Fe₅O₈ (P4₃2₁2) | r²SCAN+U | magnetic moment per formula unit 4.00 μB
RbAu (P6₃/mmc) | r2SCAN | magnetic moment per formula unit 0.00 μB
Cs₅Na₃Br₈ (Pmmm) | r²SCAN+rVV10 | magnetic moment per formula unit 0.00 μB
Fe2CoMn3 (P2/m) | BLYP | magnetic moment per formula unit 0.00 μB
Fe₂PtPdNi₂ (P4/mmm) | HISS (remark: another spin order may be lower) | magnetic moment per formula unit 8.98 μB
Ru2CoPtNi2Al6 (I4mm) | SCAN (remark: another spin order may be lower) | magnetic moment per formula unit 0.76 μB
tugarinovite (MoO₂) | HSEsol (remark: in its own antiferromagnetic order) | magnetic moment per formula unit 0.00 μB
Hf₃Zr₂Nb₃N₈ (Im3̄m) | r2SCAN | magnetic moment per formula unit 0.00 μB
Ru₂Ir₂Co (Immm) | PBEsol (remark: another spin order may be lower) | magnetic moment per formula unit 0.69 μB
Th₄BS₃ (Cmmm) | r2SCAN | magnetic moment per formula unit 0.00 μB
Sr2CeNpP4 (P2/m) | r²SCAN+rVV10 | magnetic moment per formula unit 0.00 μB
AuCu3-type ScIn3 (Pm-3m) | PBE | magnetic moment per formula unit 0.00 μB